crystal, symmetry, functional, result
V5Mn4Ir, P4/mmm, r²SCAN, stiffness matrix element C11 211 GPa; stiffness matrix element C12 54.5 GPa; stiffness matrix element C13 76.2 GPa; stiffness matrix element C33 184 GPa; stiffness matrix element C44 100 GPa; stiffness matrix element C66 94.2 GPa
La6GeAs5, C2/m, r2SCAN+rVV10, stiffness matrix element C46 17.2 GPa
SrTm2O4, Pnma, r²SCAN, stiffness matrix element C11 201 GPa; stiffness matrix element C12 75.8 GPa; stiffness matrix element C13 72.7 GPa; stiffness matrix element C22 304 GPa; stiffness matrix element C23 93.5 GPa; stiffness matrix element C33 251 GPa
ZrNbCo, Fmmm, r²SCAN, stiffness matrix element C44 24.0 GPa; stiffness matrix element C55 45.2 GPa; stiffness matrix element C66 40.6 GPa
AgInW2O8, P2/c, r²SCAN, stiffness matrix element C11 157 GPa; stiffness matrix element C12 82.5 GPa; stiffness matrix element C13 90.1 GPa; stiffness matrix element C22 148 GPa; stiffness matrix element C23 76.6 GPa; stiffness matrix element C33 219 GPa
double perovskite Sr2EuSbO6, -, r²SCAN, stiffness matrix element C11 220 GPa; stiffness matrix element C12 109 GPa; stiffness matrix element C13 88.7 GPa; stiffness matrix element C22 216 GPa; stiffness matrix element C23 88.3 GPa; stiffness matrix element C33 232 GPa
PbCrO(BO3), Pnma, r2SCAN+U, stiffness matrix element C44 91.5 GPa; stiffness matrix element C55 82.0 GPa; stiffness matrix element C66 64.4 GPa
Cu2ZnSnSe3S, Cm, r²SCAN, stiffness matrix element C44 38.1 GPa; stiffness matrix element C55 38.9 GPa; stiffness matrix element C66 16.4 GPa; stiffness matrix element C15 0.1 GPa; stiffness matrix element C25 0.0 GPa; stiffness matrix element C35 -0.2 GPa
SrCaV2O6, Pmc21, r2SCAN+U, stiffness matrix element C44 109 GPa; stiffness matrix element C55 109 GPa; stiffness matrix element C66 91.7 GPa
CaYPt2In4, Amm2, r²SCAN, stiffness matrix element C44 31.2 GPa; stiffness matrix element C55 45.3 GPa; stiffness matrix element C66 68.5 GPa
Hf3Ti2In4, C2/m, r²SCAN, stiffness matrix element C44 72.8 GPa; stiffness matrix element C55 44.1 GPa; stiffness matrix element C66 85.2 GPa; stiffness matrix element C15 12.2 GPa; stiffness matrix element C25 -17.3 GPa; stiffness matrix element C35 7.7 GPa
Nd3SbO7, Cmcm, r²SCAN, stiffness matrix element C11 240 GPa; stiffness matrix element C12 100 GPa; stiffness matrix element C13 97.0 GPa; stiffness matrix element C22 267 GPa; stiffness matrix element C23 121 GPa; stiffness matrix element C33 284 GPa